TiAs in P63/mmc by r²SCAN => resistivity times mean free path along worst axis 30.1 ×10⁻¹⁶ Ω m²
tetragonal Ba₂Ag₄Zn₃Ga in P4̄m2, No. 115 by r²SCAN => resistivity times mean free path along worst axis 25.5 ×10⁻¹⁶ Ω m²
CuAu8Sn2 in Immm by r²SCAN => resistivity times mean free path along worst axis 18.2 ×10⁻¹⁶ Ω m²
monoclinic Ti₄Ni₃Zn₂ in C2/m, No. 12 by r²SCAN => resistivity times mean free path along worst axis 18.9 ×10⁻¹⁶ Ω m², spin polarisation of current 8 %